Calculated properties

- Al3CaIr2 in P4/mmm, no. 123: SevenNet-0 (machine-learned potential) (remark: doubtful: it relaxed to a cell whose proportions differ from the given one's by over 8%; without LO-TO splitting) top optical phonon 348 cm⁻¹
- LaAlO3(110) [Pm-3m] on top of SiC(110) [F-43m]: r2SCAN+rVV10 work of separation 3.16 J/m², shortest distance across 1.68 Å, interface dipole -1.99 eV